First-principles data

- AsCrLiO (Pmma, no. 51): r2SCAN meta-GGA colour CIELAB (L*) 63, colour CIELAB (a*) 0.00, colour CIELAB (b*) -3, colour CIELAB (C*) 3
- Cu$_{8}$In$_{3}$Sn (R3m, no. 160): r2SCAN meta-GGA colour CIELAB (L*) 88, colour CIELAB (a*) -1, colour CIELAB (b*) 0.00, colour CIELAB (C*) 1
- PaPd6Tl (P4/mmm, no. 123): r2SCAN meta-GGA colour CIELAB (L*) 80, colour CIELAB (a*) -1, colour CIELAB (b*) 1, colour CIELAB (C*) 1
- HfSi$_{2}$Ti$_{2}$ (P4/mbm, no. 127): r2SCAN meta-GGA colour CIELAB (L*) 75, colour CIELAB (a*) 1, colour CIELAB (b*) 4, colour CIELAB (C*) 4
- Mg3Pd2In2 (R-3m): r2SCAN meta-GGA colour CIELAB (L*) 82, colour CIELAB (a*) -2, colour CIELAB (b*) 1, colour CIELAB (C*) 2
- Sr5Ga5Si (P-6m2): r2SCAN meta-GGA colour CIELAB (L*) 78, colour CIELAB (a*) 1, colour CIELAB (b*) -1, colour CIELAB (C*) 2
- C$_{4}$PdSc$_{3}$ (Immm, no. 71): r2SCAN meta-GGA colour CIELAB (L*) 73, colour CIELAB (a*) -1, colour CIELAB (b*) 12, colour CIELAB (C*) 12
- Sc$_{5}$Si$_{6}$ (Cmmm, no. 65): r2SCAN meta-GGA colour CIELAB (L*) 76, colour CIELAB (a*) 1, colour CIELAB (b*) 5, colour CIELAB (C*) 5
- AgHfIn (Pmmn, no. 59): r2SCAN meta-GGA colour CIELAB (L*) 76, colour CIELAB (a*) -3, colour CIELAB (b*) 3, colour CIELAB (C*) 4
- Sr2MgRh4Sb3 (P-4m2): r2SCAN meta-GGA colour CIELAB (L*) 78, colour CIELAB (a*) -1, colour CIELAB (b*) 7, colour CIELAB (C*) 7
- AlCo$_{2}$InMn$_{2}$Ni$_{2}$ (P$\bar{4}$m2, no. 115): r2SCAN meta-GGA colour CIELAB (L*) 77, colour CIELAB (a*) -2, colour CIELAB (b*) 11, colour CIELAB (C*) 11
- As$_{4}$Rh$_{6}$Y (P$\bar{6}$m2, no. 187): r2SCAN meta-GGA colour CIELAB (L*) 77, colour CIELAB (a*) -4, colour CIELAB (b*) 4, colour CIELAB (C*) 5
- AgCaMgSr (F$\bar{4}$3m, no. 216): r2SCAN meta-GGA colour CIELAB (L*) 75, colour CIELAB (a*) 5, colour CIELAB (b*) -5, colour CIELAB (C*) 7
- SrPtIn5 (P4/mmm): r2SCAN meta-GGA colour CIELAB (L*) 86, colour CIELAB (a*) 2, colour CIELAB (b*) 4, colour CIELAB (C*) 4
- AgSnZr$_{2}$ (P4/mmm, no. 123): r2SCAN meta-GGA colour CIELAB (L*) 72, colour CIELAB (a*) 0.00, colour CIELAB (b*) 1, colour CIELAB (C*) 1
- Hf$_{2}$Ru$_{5}$Si$_{2}$Ta (P4/mbm, no. 127): r2SCAN meta-GGA colour CIELAB (L*) 78, colour CIELAB (a*) 0.00, colour CIELAB (b*) -1, colour CIELAB (C*) 1
- InTaSe2 (P-6m2): r2SCAN meta-GGA colour CIELAB (L*) 69, colour CIELAB (a*) -9, colour CIELAB (b*) 3, colour CIELAB (C*) 10
- BaCuAs2 (Fmm2): r2SCAN meta-GGA colour CIELAB (L*) 65, colour CIELAB (a*) 5, colour CIELAB (b*) 1, colour CIELAB (C*) 5
- La$_{2}$NTe (P4/nmm, no. 129): r2SCAN+rVV10 colour CIELAB (L*) 49, colour CIELAB (a*) -1, colour CIELAB (b*) -12, colour CIELAB (C*) 12
- GaPd$_{6}$Sn$_{2}$ (P$\bar{6}$2m, no. 189): r2SCAN meta-GGA colour CIELAB (L*) 80, colour CIELAB (a*) -5, colour CIELAB (b*) 2, colour CIELAB (C*) 6
- AgInRhSc (F$\bar{4}$3m, no. 216): r2SCAN meta-GGA colour CIELAB (L*) 70, colour CIELAB (a*) 3, colour CIELAB (b*) -7, colour CIELAB (C*) 7
- Cu$_{5}$Y$_{2}$Zn$_{5}$ (Pmmm, no. 47): r2SCAN meta-GGA colour CIELAB (L*) 84, colour CIELAB (a*) 3, colour CIELAB (b*) 26, colour CIELAB (C*) 26
- Ag$_{3}$La$_{4}$Zn$_{2}$ (P$\bar{3}$m1, no. 164): r2SCAN meta-GGA colour CIELAB (L*) 83, colour CIELAB (a*) -2, colour CIELAB (b*) 8, colour CIELAB (C*) 8
- BiCa$_{2}$O$_{6}$Pd (P2$_{1}$/c, no. 14): r2SCAN meta-GGA colour CIELAB (L*) 58, colour CIELAB (a*) -3, colour CIELAB (b*) -9, colour CIELAB (C*) 10